VAu6Zn (P4/mmm) was studied in PBEsol, where its unit-cell volume (Z = 1) equals 133.1 Å³.

Within PBEsol, Cs2NaLuCl6 double perovskite (Fm-3m) is found to have a unit-cell volume of 1183 Å³, a number of formula units Z of 4 and a volume per atom of 29.57 Å³.

CuSBr (P-3m1) was studied in r2SCAN+rVV10, where its unit-cell volume (6 atoms) equals 120.0 Å³.

Cu2HfSe3 (P21/m) was studied in r2SCAN+rVV10, where its unit-cell volume equals 257.4 Å³ and its number of atoms in the cell equals 12.

C15 YCo2 was studied in MACE-MPA-0 (machine-learned potential), where its unit-cell volume equals 369.8 Å³, its number of atoms in the cell equals 24 and its volume per atom equals 15.41 Å³.

Within PBE+D3(BJ), cristobalite-type BPO4 is found to have a unit-cell volume (Z = 2) of 121.6 Å³.

Within r2SCAN+rVV10, La2CoAg (P21/m) is found to have a unit-cell volume of 198.7 Å³, a number of formula units Z of 2 and a volume per atom of 24.84 Å³.

Cs2WBrF6 (C2/m) was studied in r2SCAN+U, where its unit-cell volume equals 468.8 Å³, its number of formula units Z equals 2 and its volume per atom equals 23.44 Å³.

GaNbGe2 (P63mc) was studied in r2SCAN, where its unit-cell volume (8 atoms) equals 153.8 Å³.

Within r2SCAN, CaBiSbTiO6 (R3) is found to have a unit-cell volume (hexagonal axes) of 434.3 Å³ and a number of atoms in the cell of 30.

Within PBEsol, FeIr2Zn (P4/mmm) is found to have a unit-cell volume of 52.51 Å³, a number of formula units Z of 1 and a volume per atom of 13.13 Å³.

Within rev-vdW-DF2, Sn2NbSe5S (Cm) is found to have a unit-cell volume of 453.5 Å³, a number of atoms in the cell of 18 and a volume per atom of 25.20 Å³.